{"compound": "ZnSn2O5", "space_group": "Cmcm", "system": "iron atom occupying a tin lattice site", "method": "r2SCAN with HSE06 band edges", "remark": "further charges may be stable", "zero phonon line (hole capture at charge -1) [eV]": 1.64}
{"compound": "rutile SnO2", "space_group": "P42/mnm", "system": "Nb on Sn's site", "method": "r2SCAN with HSE06 band edges", "remark": "further charges may be stable", "zero phonon line (hole capture at charge 0) [eV]": 2.58, "relaxation energy (hole capture at charge 0) [eV]": 0.70, "mean phonon energy (hole capture at charge 0) [meV]": 79, "lower bound on the Huang Rhys factor (hole capture at charge 0)": 8.9, "emission peak if radiative (hole capture at charge 0) [eV]": 1.88}
{"compound": "Sr2NF", "space_group": "Fd-3m", "system": "carbon atom occupying a nitrogen lattice site", "method": "r2SCAN with HSE06 band edges", "remark": "further charges may be stable", "zero phonon line (hole capture at charge -1) [eV]": 1.99, "relaxation energy (hole capture at charge -1) [eV]": 0.72, "mean phonon energy (hole capture at charge -1) [meV]": 34, "lower bound on the Huang Rhys factor (hole capture at charge -1)": 21.3, "classical barrier to nonradiative capture (hole capture at charge -1) [eV]": 0.56, "emission peak if radiative (hole capture at charge -1) [eV]": 1.27}
{"compound": "beta-GaS", "space_group": "P63/mmc", "system": "F on S's site", "method": "r2SCAN+rVV10 with HSE06 band edges", "zero phonon line (hole capture at charge 0) [eV]": 1.20, "relaxation energy (hole capture at charge 0) [eV]": 0.59, "mean phonon energy (hole capture at charge 0) [meV]": 24, "lower bound on the Huang Rhys factor (hole capture at charge 0)": 24.7, "classical barrier to nonradiative capture (hole capture at charge 0) [eV]": 0.16, "emission peak if radiative (hole capture at charge 0) [eV]": 0.61}
{"compound": "ZnGaAsS", "space_group": "R3m", "system": "missing sulfur atom", "method": "r2SCAN with HSE06 band edges", "remark": "further charges may be stable", "zero phonon line (electron capture at charge +2) [eV]": 1.29, "relaxation energy (electron capture at charge +2) [eV]": 0.68, "mean phonon energy (electron capture at charge +2) [meV]": 12, "lower bound on the Huang Rhys factor (electron capture at charge +2)": 55.5, "classical barrier to nonradiative capture (electron capture at charge +2) [eV]": 0.14, "emission peak if radiative (electron capture at charge +2) [eV]": 0.61}
{"compound": "InTe", "space_group": "R3m", "system": "bromine atom occupying a tellurium lattice site, 3a (0, 0, 0.28)", "method": "r2SCAN+rVV10 with HSE06 band edges", "zero phonon line (hole capture at charge -1) [eV]": 0.54, "classical barrier to nonradiative capture (hole capture at charge -1) [eV]": 0.01}
{"compound": "MgGe2O5", "space_group": "P-1", "system": "missing magnesium atom", "method": "r2SCAN with HSE06 band edges", "zero phonon line (electron capture at charge -1) [eV]": 2.59, "relaxation energy (electron capture at charge -1) [eV]": 1.20, "mean phonon energy (electron capture at charge -1) [meV]": 62, "lower bound on the Huang Rhys factor (electron capture at charge -1)": 19.4, "classical barrier to nonradiative capture (electron capture at charge -1) [eV]": 0.40, "emission peak if radiative (electron capture at charge -1) [eV]": 1.39}
{"compound": "GaAl3Sb4", "space_group": "P-43m", "system": "Sb vacancy", "method": "r2SCAN+rVV10 with HSE06 band edges", "zero phonon line (hole capture at charge 0) [eV]": 0.58, "relaxation energy (hole capture at charge 0) [eV]": 0.39, "mean phonon energy (hole capture at charge 0) [meV]": 17, "lower bound on the Huang Rhys factor (hole capture at charge 0)": 22.7, "classical barrier to nonradiative capture (hole capture at charge 0) [eV]": 0.02}